La₅Rh₃ (I-4)
functional: a learned potential, harmonic, at constant volume, on a structure that the potential relaxed and DFT didn't
harmonic heat capacity at 298 K by a learned potential: 196.0 J/(mol K)

MoAs2 (Cmc21), +1% biaxial strain in the (001) plane
functional: PBEsol+DMFT
electronic heat capacity coefficient γ: 1.833 mJ/(mol K²)

Co₂NiPd (P2₁/m)
functional: PBEsol+DMFT
electronic heat capacity coefficient γ: 97.52 mJ/(mol K²)

Ho(CH₃ON)₂(HCO₂)₃ (C2)
functional: r2SCAN
isochoric heat capacity (50 K): 72 J/(mol K)
isochoric heat capacity (100 K): 168 J/(mol K)
isochoric heat capacity (200 K): 250 J/(mol K)
isochoric heat capacity (298 K): 300 J/(mol K)
isochoric heat capacity (600 K): 418 J/(mol K)
isochoric heat capacity (1000 K): 503 J/(mol K)

amorphous As42Se35Te23
functional: r2SCAN+rVV10
remark: a learned potential made the glass
vibrational entropy at 300 K: 5.26 k_B per atom
zero-point energy: 24.0 meV/atom

Co₃PtAl₄ (R3)
functional: PBEsol+DMFT
electronic heat capacity coefficient γ: 24.056 mJ/(mol K²)

La4Sn3 (I-43d), temperature: 2160, phases: both
functional: r2SCAN+rVV10
change of enthalpy from crystal to melt at 2160 K, by ab initio dynamics: 190.4 kJ/mol
change of volume from crystal to melt at 2160 K, by ab initio dynamics: 1.7 %
density of the melt at 2160 K, by ab initio dynamics: 5.83 g/cm³
mean diffusion coefficient of the melt's atoms at 2160 K, by ab initio dynamics: 3.0 10⁻⁵ cm²/s
density of states at the Fermi level of the melt at 2160 K, by ab initio dynamics: 0.96 per eV and atom
volume of the crystal at 2160 K, by ab initio dynamics: 36.47 Å³ per atom

Zr₄SnC₂Te (P-6m2)
functional: r2SCAN
energy above hull: 31 meV/atom
cohesive energy: 6.38 eV/atom
states at Fermi level: 0.33 per eV per atom
unenhanced Sommerfeld coefficient: 6.24 mJ/(mol K²)
density: 7.24 g/cm³
formation energy with spin-orbit coupling: -0.942 eV/atom

TiZn₂Sb (I-4m2), fixed ZrZn₂Sb cell
functional: PBEsol+DMFT
electronic heat capacity coefficient γ: 6.240 mJ/(mol K²)

YScPt₆ (P4/mmm)
functional: r2SCAN
energy above hull: 6 meV/atom
cohesive energy: 6.36 eV/atom
states at Fermi level: 0.73 per eV per atom
unenhanced Sommerfeld coefficient: 13.84 mJ/(mol K²)
density: 16.44 g/cm³
formation energy with spin-orbit coupling: -1.041 eV/atom

BaNi₂P₂ (I4/mmm), under an applied pressure of 4.5 GPa
functional: PBEsol+DMFT
electronic heat capacity coefficient γ: 8.670 mJ/(mol K²)

CaFeCoGe₂ (I-4m2)
functional: r2SCAN
energy above hull: 100 meV/atom
cohesive energy: 4.17 eV/atom
states at Fermi level: 0.49 per eV per atom
unenhanced Sommerfeld coefficient: 5.80 mJ/(mol K²)
density: 5.94 g/cm³

Co4GeSi (P4/mmm)
functional: PBEsol+DMFT
electronic heat capacity coefficient γ: 37.284 mJ/(mol K²)

Cr₃Pt₁₂Al (P4/mmm)
functional: r2SCAN
energy above hull: 6 meV/atom
cohesive energy: 5.57 eV/atom
states at Fermi level: 1.24 per eV per atom
unenhanced Sommerfeld coefficient: 46.9 mJ/(mol K²)
density: 17.73 g/cm³
formation energy with spin-orbit coupling: -0.412 eV/atom

SrAg₉Zn₂ (I4₁/amd)
functional: r2SCAN
energy above hull: 11 meV/atom
cohesive energy: 2.66 eV/atom
states at Fermi level: 0.27 per eV per atom
unenhanced Sommerfeld coefficient: 7.6 mJ/(mol K²)
density: 8.68 g/cm³

Mo₂CrPtN (P4/mmm)
functional: r2SCAN
energy above hull: 168 meV/atom
cohesive energy: 5.36 eV/atom
states at Fermi level: 0.73 per eV per atom
unenhanced Sommerfeld coefficient: 8.60 mJ/(mol K²)
density: 11.43 g/cm³
formation energy with spin-orbit coupling: -0.313 eV/atom